First-principles data

compound, space group, method, remark, ΔH_f [eV per atom]
Rh2Si, Pnma, "PET-OMATPES (a learned potential that was trained on r2SCAN), at its own relaxed structure and not DFT's", -, -0.74
Ru2PtNi, Pmm2, HSE06, doubtful: it includes the strain energy of another functional's geometry, 0.08